{"formula": "orthorhombic Ca₃ZrTiRuO₉", "sg": "Amm2, No. 38", "xc": "r²SCAN", "unit-cell volume [Å³]": 370.0, "number of formula units Z": 2}
{"formula": "trigonal H₂CdO₂", "sg": "P3̄m1, No. 164", "xc": "r2SCAN+D3(BJ)-ATM", "volume of the unit cell (5 atoms) [Å³]": 49.03, "volume per atom [Å³]": 9.806}
{"formula": "triclinic strontium silver plutonium chloride (SrAg₂PuCl₈)", "sg": "P1̄, No. 2", "xc": "r2SCAN+rVV10", "cell volume [Å³]": 327.5, "number of atoms in the cell": 12}
{"formula": "tetragonal rubidium potassium chromium fluoride (Rb₂KCrF₆)", "sg": "I4/m, No. 87", "xc": "r2SCAN+U", "cell volume V [Å³]": 1673, "number of atoms in the cell": 100}
{"formula": "cubic potassium iridium hydride (K₂IrH₆)", "sg": "Fm3̄m, No. 225", "xc": "r²SCAN", "unit cell volume [Å³]": 548.3, "number of atoms in the cell": 36, "volume per atom [Å³]": 15.23}
{"formula": "monoclinic Ge₂Te₃I₄", "sg": "C2/m, No. 12", "xc": "r2SCAN+D4", "cell volume [Å³]": 664.0, "number of atoms in the cell": 18}
{"formula": "rhombohedral Cr₂CAs", "sg": "R3̄m, No. 166", "xc": "r²SCAN", "cell volume (hexagonal axes, Z = 3) [Å³]": 144.7}
{"formula": "monoclinic PbGeSi₁₀", "sg": "Cm, No. 8", "xc": "PET-OMat-S (machine-learned potential)", "conventional cell volume (24 atoms) [Å³]": 528.9}
{"formula": "Li2AgAlN2", "sg": "Pmn21", "xc": "PET-MAD-S 1.6 (machine-learned potential)", "unit cell volume [Å³]": 126.4, "number of formula units Z": 2}
{"formula": "cubic YPo", "sg": "Fm3̄m, No. 225", "xc": "PET-MAD-S 1.6 (machine-learned potential)", "volume of the conventional unit cell [Å³]": 253.4, "number of atoms in the cell": 8}
{"formula": "Ta2CO", "sg": "P3m1", "xc": "HSE06", "unit cell volume [Å³]": 54.03, "number of formula units Z": 1}
{"formula": "Mg2Zn5Hg3S6Se4", "sg": "C2", "xc": "HSE06", "unit cell volume [Å³]": 937.4, "number of formula units Z": 2}
{"formula": "Pd5In", "sg": "P-6m2", "xc": "r2SCAN+SOC", "unit cell volume [Å³]": 95.96, "number of atoms in the cell": 6}
{"formula": "monoclinic tin arsenide (SnAs)", "sg": "C2/m, No. 12", "xc": "r2SCAN+rVV10", "unit cell volume (Z = 12) [Å³]": 669.4}
{"formula": "tetragonal palladium copper phosphide (Pd₇CuP₂)", "sg": "I4/mmm, No. 139", "xc": "GGA-PBEsol", "cell volume (Z = 2) [Å³]": 289.0}
{"formula": "bcc Nb", "xc": "PBEsol+SOC", "unit-cell volume (2 atoms) [Å³]": 35.40}
{"formula": "orthorhombic titanium cobalt gold carbide (Ti₅Co₂AuC₅)", "sg": "Pmma, No. 51", "xc": "GGA-PBEsol", "conventional cell volume [Å³]": 278.2, "number of formula units Z": 2}
{"formula": "hexagonal La-Rh-Pd-Sn compound LaRhPdSn", "sg": "P6̄m2, No. 187", "xc": "r²SCAN", "cell volume (8 atoms) [Å³]": 173.4}
{"formula": "orthorhombic InGaSeTe", "sg": "Ima2, No. 46", "xc": "MACE-MPA-0 (machine-learned potential)", "unit cell volume (16 atoms) [Å³]": 472.3}
{"formula": "trigonal Ti-W-Al compound TiWAl₁₀", "sg": "P312, No. 149", "xc": "GGA-PBEsol", "volume of the conventional unit cell (12 atoms) [Å³]": 186.4, "volume per atom [Å³]": 15.53}
{"formula": "rhombohedral Mg₂YAsO₆", "sg": "R3, No. 146", "xc": "SevenNet-l3i5 (machine-learned potential)", "conventional cell volume (hexagonal axes) [Å³]": 339.3, "number of atoms in the cell": 30}
{"formula": "tetragonal barium gallium tantalum oxide (Ba₂GaTaO₆)", "sg": "P4/mmm, No. 123", "xc": "GGA-PBE", "cell volume [Å³]": 136.6, "number of formula units Z": 1}
{"formula": "trigonal Mo₆C₂H", "sg": "P3̄1m, No. 162", "xc": "r²SCAN", "volume of the unit cell [Å³]": 108.5, "number of formula units Z": 1}
{"formula": "Zn4SeS2Te", "sg": "Cm", "xc": "PET-OMat-S (machine-learned potential)", "volume of the conventional unit cell [Å³]": 373.2, "number of formula units Z": 2}